DFT results

Ca2InLaTe4 (space group P2/m, no. 10) by r2SCAN+rVV10 -> threshold photon energy ħω_ib for interband absorption 1.64 eV, fraction of incident sunlight absorbed by an opaque specimen 70 %, luminous transmittance of a 10 nm thick film 61 %, hyperbolic bandwidth 0.00 eV, avg. Im ε_inter for λ from 800 to 2500 nm 0.26
EuF3Fr (space group Pm-3m, no. 221) by DFT (r2SCAN) -> threshold photon energy ħω_ib for interband absorption 2.07 eV, fraction of incident sunlight absorbed by an opaque specimen 93 %, luminous transmittance of a 10 nm thick film 86 %, avg. Im ε_inter for λ from 800 to 2500 nm 0.07